cesium uranium telluride CsUTe2 (P63/mmc, no. 194)
functional: r2SCAN+rVV10
energy above hull: 0.0 meV/atom
cohesive energy: 4.21 eV/atom
density: 6.29 g/cm³

manganese(II) tetrafluoroborate (Pnma, no. 62)
functional: r2SCAN+U
mean Bader charge (Mn): 1.75 e
mean Bader charge (B): 2.53 e
mean Bader charge (F): -0.85 e

tin tungsten oxide Sn7WO16 (Immm, no. 71), (010) slab
functional: DFT (PBEsol)
surface energy: 0.77 J/m2

Pd-Ni compound PdNi6 (R-3m, no. 166), at the lattice parameters of FeNi6
functional: DFT (r2SCAN)
net moment: 0.66 μB/atom

Sc4Si2N (I4/mmm), on the lattice of Sc4Ge2N
functional: WC
density of states within about 0.2 eV of the Fermi level: 0.873 states/eV per atom

K2Hf3OF12 (R-3m), at 600 K
functional: DFT (r2SCAN)
median free path (heat carriers): 7.9 nm
median speed (heat carriers): 2.2 km/s
median lifetime (heat carriers): 2.5 ps

Mn-Ag compound MnAg3 (Cmmm, no. 65)
functional: DFT (r2SCAN)
net moment: 0.00 μB/atom

SrCa3Ge2 (Pmc21), interstitial Ge
functional: r2SCAN with HSE06 band edges
remark: further charges may be stable
zero phonon line (hole capture at charge 0): 0.42 eV
relaxation energy (hole capture at charge 0): 0.14 eV
mean phonon energy (hole capture at charge 0): 24 meV
lower bound on the Huang Rhys factor (hole capture at charge 0): 5.9
classical barrier to nonradiative capture (hole capture at charge 0): 0.14 eV
emission peak if radiative (hole capture at charge 0): 0.28 eV